AgAsO<sub>4</sub>Zn [I-4] | r2SCAN shifted to the HSE06 gap | direct optical absorption onset E<sub>onset</sub> at 1 μm⁻¹: 3.49 eV | theoretical absorption onset energy minus bandgap: 0.69 eV | direct optical absorption onset E<sub>onset</sub> at 10 μm⁻¹: 4.91 eV | direct-transition absorption coefficient α(589 nm): 0.00 per μm | theoretical maximum power conversion efficiency of a 0.5 μm thick solar cell from direct absorption: 1.0 %
C11H16Cl3N3OV [P21] | r2SCAN+rVV10 shifted to the HSE06 gap | direct optical absorption onset E<sub>onset</sub> at 1 μm⁻¹: 5.30 eV | theoretical absorption onset energy minus bandgap: 1.16 eV | direct optical absorption onset E<sub>onset</sub> at 10 μm⁻¹: 6.09 eV | direct-transition absorption coefficient α(589 nm): 0.00 per μm | theoretical maximum power conversion efficiency of a 0.5 μm thick solar cell from direct absorption: 0.0 %
O<sub>2</sub>PmPrS [P3m1] | r2SCAN shifted to the HSE06 gap (remark: 4f levels left out) | direct optical absorption onset E<sub>onset</sub> at 1 μm⁻¹: 4.75 eV | theoretical absorption onset energy minus bandgap: 0.81 eV | direct optical absorption onset E<sub>onset</sub> at 10 μm⁻¹: 5.10 eV | direct-transition absorption coefficient α(589 nm): 0.00 per μm | theoretical maximum power conversion efficiency of a 0.5 μm thick solar cell from direct absorption: 0.0 %
CuF<sub>12</sub>V<sub>2</sub> [P-1] | r2SCAN+rVV10 shifted to the HSE06 gap | direct optical absorption onset E<sub>onset</sub> at 1 μm⁻¹: 3.51 eV | theoretical absorption onset energy minus bandgap: 0.02 eV | direct optical absorption onset E<sub>onset</sub> at 10 μm⁻¹: 3.82 eV | direct-transition absorption coefficient α(589 nm): 0.00 per μm | theoretical maximum power conversion efficiency of a 0.5 μm thick solar cell from direct absorption: 1.1 %
InTaO4 [Cmmm] | r2SCAN shifted to the HSE06 gap | direct optical absorption onset E<sub>onset</sub> at 1 μm⁻¹: 4.85 eV | theoretical absorption onset energy minus bandgap: 0.70 eV | direct optical absorption onset E<sub>onset</sub> at 10 μm⁻¹: 5.84 eV | direct-transition absorption coefficient α(589 nm): 0.00 per μm | theoretical maximum power conversion efficiency of a 0.5 μm thick solar cell from direct absorption: 0.0 %
Cl<sub>6</sub>DyPbTl [P-31c] | r2SCAN+rVV10 shifted to the HSE06 gap (remark: 4f levels left out) | direct optical absorption onset E<sub>onset</sub> at 1 μm⁻¹: 5.03 eV | theoretical absorption onset energy minus bandgap: 0.04 eV | direct optical absorption onset E<sub>onset</sub> at 10 μm⁻¹: 5.47 eV | direct-transition absorption coefficient α(589 nm): 0.00 per μm | theoretical maximum power conversion efficiency of a 0.5 μm thick solar cell from direct absorption: 0.0 %
TKP (K<sub>3</sub>PO<sub>4</sub>) [Pnma] | r2SCAN shifted to the HSE06 gap | direct optical absorption onset E<sub>onset</sub> at 1 μm⁻¹: 6.78 eV | theoretical absorption onset energy minus bandgap: 0.96 eV | direct optical absorption onset E<sub>onset</sub> at 10 μm⁻¹: 7.41 eV | direct-transition absorption coefficient α(589 nm): 0.00 per μm | theoretical maximum power conversion efficiency of a 0.5 μm thick solar cell from direct absorption: 0.0 %
AgCl<sub>4</sub>In [P-42c] | r2SCAN+rVV10 shifted to the HSE06 gap | direct optical absorption onset E<sub>onset</sub> at 1 μm⁻¹: 3.84 eV | theoretical absorption onset energy minus bandgap: 0.04 eV | direct optical absorption onset E<sub>onset</sub> at 10 μm⁻¹: 4.85 eV | direct-transition absorption coefficient α(589 nm): 0.00 per μm | theoretical maximum power conversion efficiency of a 0.5 μm thick solar cell from direct absorption: 0.2 %
BiNbO<sub>6</sub>Sr<sub>2</sub> [P4mm] | r2SCAN shifted to the HSE06 gap | direct optical absorption onset E<sub>onset</sub> at 1 μm⁻¹: 3.51 eV | theoretical absorption onset energy minus bandgap: 0.39 eV | direct optical absorption onset E<sub>onset</sub> at 10 μm⁻¹: 3.79 eV | direct-transition absorption coefficient α(589 nm): 0.00 per μm | theoretical maximum power conversion efficiency of a 0.5 μm thick solar cell from direct absorption: 1.2 %
SrSe [R3m] | r2SCAN+rVV10 shifted to the HSE06 gap | direct optical absorption onset E<sub>onset</sub> at 1 μm⁻¹: 3.57 eV | theoretical absorption onset energy minus bandgap: 0.39 eV | direct optical absorption onset E<sub>onset</sub> at 10 μm⁻¹: 3.72 eV | direct-transition absorption coefficient α(589 nm): 0.00 per μm | theoretical maximum power conversion efficiency of a 0.5 μm thick solar cell from direct absorption: 0.9 %
CaO<sub>6</sub>PuSc [P-31c] | r2SCAN shifted to the HSE06 gap | direct optical absorption onset E<sub>onset</sub> at 1 μm⁻¹: 3.26 eV | theoretical absorption onset energy minus bandgap: 0.18 eV | direct optical absorption onset E<sub>onset</sub> at 10 μm⁻¹: 3.55 eV | direct-transition absorption coefficient α(589 nm): 0.00 per μm | theoretical maximum power conversion efficiency of a 0.5 μm thick solar cell from direct absorption: 2.5 %
AcB<sub>2</sub>O<sub>6</sub>Y [C2/c] | r2SCAN shifted to the HSE06 gap | direct optical absorption onset E<sub>onset</sub> at 1 μm⁻¹: 7.16 eV | theoretical absorption onset energy minus bandgap: 0.69 eV | direct optical absorption onset E<sub>onset</sub> at 10 μm⁻¹: 7.76 eV | direct-transition absorption coefficient α(589 nm): 0.00 per μm | theoretical maximum power conversion efficiency of a 0.5 μm thick solar cell from direct absorption: 0.0 %
HAsO2 [Pna21] | r2SCAN+rVV10 shifted to the HSE06 gap | direct optical absorption onset E<sub>onset</sub> at 1 μm⁻¹: 5.33 eV | theoretical absorption onset energy minus bandgap: 0.28 eV | direct optical absorption onset E<sub>onset</sub> at 10 μm⁻¹: 5.43 eV | direct-transition absorption coefficient α(589 nm): 0.00 per μm | theoretical maximum power conversion efficiency of a 0.5 μm thick solar cell from direct absorption: 0.0 %
Er<sub>2</sub>O<sub>14</sub>STe<sub>4</sub> [P-1] | r2SCAN shifted to the HSE06 gap (remark: 4f levels left out) | direct optical absorption onset E<sub>onset</sub> at 1 μm⁻¹: 5.00 eV | theoretical absorption onset energy minus bandgap: 0.11 eV | direct optical absorption onset E<sub>onset</sub> at 10 μm⁻¹: 5.27 eV | direct-transition absorption coefficient α(589 nm): 0.00 per μm | theoretical maximum power conversion efficiency of a 0.5 μm thick solar cell from direct absorption: 0.0 %
CuLi<sub>5</sub>O<sub>8</sub>P<sub>2</sub> [Pm] | r2SCAN shifted to the HSE06 gap | direct optical absorption onset E<sub>onset</sub> at 1 μm⁻¹: 4.95 eV | theoretical absorption onset energy minus bandgap: 0.78 eV | direct optical absorption onset E<sub>onset</sub> at 10 μm⁻¹: 7.07 eV | direct-transition absorption coefficient α(589 nm): 0.00 per μm | theoretical maximum power conversion efficiency of a 0.5 μm thick solar cell from direct absorption: 0.0 %
lanthanum oxyselenide (La<sub>2</sub>O<sub>2</sub>Se) [P-3m1] | r2SCAN shifted to the HSE06 gap | direct optical absorption onset E<sub>onset</sub> at 1 μm⁻¹: 3.97 eV | theoretical absorption onset energy minus bandgap: 0.59 eV | direct optical absorption onset E<sub>onset</sub> at 10 μm⁻¹: 4.33 eV | direct-transition absorption coefficient α(589 nm): 0.00 per μm | theoretical maximum power conversion efficiency of a 0.5 μm thick solar cell from direct absorption: 0.1 %